Simulation summary

Experiment gives GaMn (L1_0, P4/mmm) a saturation magnetisation of 0.78 T. Calculations on GaMn in P21 with r2SCAN meta-GGA yield a largest atomic moment of 3.52 μB, a magnetisation of 0.00 T, a size of the spin polarisation at Fermi level of 0.00 % and a lead of parallel spins over the best other order of -39.5 meV per magnetic atom. Calculations on CuNi4Co3 in R-3m with r2SCAN meta-GGA (remark: the magnetic order is undecided) yield a largest atomic moment of 1.97 μB, a magnetisation of 1.11 T, a size of the spin polarisation at Fermi level of 68 % and a lead of parallel spins over the best other order of 1 meV per magnetic atom. Calculations on AlCo2LaO5 in P-1 with HSE06 hybrid DFT (remark: the magnetic order is undecided) yield a largest atomic moment of 2.62 μB, a magnetisation of 0.00 T and a lead of parallel spins over the best other order of -36 meV per magnetic atom. Calculations on Mo2MgO4 in Fd-3m with r2SCAN+U yield a largest atomic moment of 1.75 μB, a magnetisation of 0.00 T and a lead of parallel spins over the best other order of -217.4 meV per magnetic atom. Calculations on Ti5K2Se8 in Pm with r2SCAN meta-GGA yield a largest atomic moment of 0.99 μB, a magnetisation of 0.04 T, a size of the spin polarisation at Fermi level of 49 % and a lead of parallel spins over the best other order of -21 meV per magnetic atom. With HSE06 hybrid DFT, we obtain for SnCr2Mg28CaO32 in Fmm2 (remark: the magnetic order is undecided) a largest atomic moment of 3.10 μB, a magnetisation of 0.15 T and a lead of parallel spins over the best other order of 1 meV per magnetic atom. With HSEsol, we obtain for Ba15AgSn8Te24 in P1 (remark: the magnetic order is undecided) a largest atomic moment of 0.14 μB and a magnetisation of 0.01 T. With r2SCAN meta-GGA, we obtain for ScTaGe in P4/nmm a largest atomic moment of 0.25 μB, a magnetisation of 0.12 T, a size of the spin polarisation at Fermi level of 24 % and a lead of parallel spins over the best other order of 7 meV per magnetic atom. Calculations on AuPtO4 in P21/c with r2SCAN meta-GGA yield a largest atomic moment of 0.19 μB, a magnetisation of 0.00 T, a size of the spin polarisation at Fermi level of 0.00 % and a lead of parallel spins over the best other order of -11.3 meV per magnetic atom. With r2SCAN+U, we obtain for RuZrCoO6 in P21/c a largest atomic moment of 1.93 μB, a magnetisation of 0.00 T and a lead of parallel spins over the best other order of -68 meV per magnetic atom. Calculations on WGa7Si8O28 in P1 with r2SCAN meta-GGA (remark: the magnetic order is undecided) yield a largest atomic moment of 1.26 μB, a magnetisation of 0.07 T and a lead of parallel spins over the best other order of 0.0 meV per magnetic atom. Calculations on Cr8O21 in P1 with r2SCAN+U yield a largest atomic moment of 2.27 μB, a magnetisation of 0.00 T and a lead of parallel spins over the best other order of -15 meV per magnetic atom.